Computed values

* Ba3 In1 Ir2 O9 (P6₃/mmc, No. 194): r2SCAN product of resistivity and electron mean free path along the least favourable axis 357 ×10⁻¹⁶ Ω m²
* Se1 Si1 U1 (I4/mmm, No. 139): r2SCAN net spin moment 0.72 Bohr magnetons per atom
* Cu1 Fe1 Ni1 Rh1 (F4̄3m, No. 216): r2SCAN G-modulus 68.9 GPa, Young's modulus (Y) 186 GPa, negative ratio of transverse to axial strain 0.35, crystallographic density D_x 9.61 g/cm³, hydrostatic bulk modulus 205 GPa, universal anisotropy index A^U 3.5
* difluorochloronium tetrafluoroborate (P2₁/c, No. 14): r²SCAN+rVV10 electron band mass 9.30 m_e